Simulation summary

* dehydroxylated pyrophyllite (Al2Si4O11): r2SCAN+rVV10 total magnetic moment 0.00 μB per formula unit
* Cu8MnAl15O32 (C2/m): r2SCAN+U (remark: the magnetic order is undecided) net moment per formula unit 4.00 μB
* Al3Fe4Mn (P4/mmm, #123): DFT-r2SCAN (remark: the magnetic order is undecided) total magnetic moment 3.8 μB per formula unit
* zircon-type samarium chromate(V): PBEsol+SOC net magnetic moment 5.95 μB per formula unit
* Ni4CoMn4Li3Si4 (P-43m, #215): DFT-r2SCAN net magnetic moment 18.00 μB/formula unit
* Rb2ZrF6 (P-3m1): PBE0 total spin moment per formula unit 0.00 μB
* Ni5Li (R32, #155): DFT-PBEsol (remark: another spin order may be lower) total magnetic moment 2.62 μB/formula unit
* Sc3SbSe2 (C2/c): r2SCAN+rVV10 total magnetic moment per formula unit 0.00 μB
* Ag2CO3 (P21/m): PBE+D3 total spin moment 0.00 μB per formula unit
* copper(II) metasilicate (Pmma, #51): rev-vdW-DF2 (remark: not the ground state) magnetic moment per formula unit 1.00 μB
* Ca6Cr5O15 (P1): PBE+U (remark: another spin order may be lower) net magnetic moment 2.00 μB/formula unit
* NbMn3AgO6 (R-3c, #167): PBE+U total magnetic moment 0.00 μB per formula unit
* ScNa3Br6 (C2/m, #12): r2SCAN+rVV10 magnetic moment per formula unit 0.00 μB
* IrFe5 (P4/mmm, #123): DFT-HSE06 total spin moment per formula unit 15.58 μB
* Be3Au2Ir2 (I4/mmm, #139): DFT-r2SCAN net moment per formula unit 0.00 μB
* ditin trioxide (Iba2, #45): r2SCAN+rVV10 magnetic moment 0.00 μB per formula unit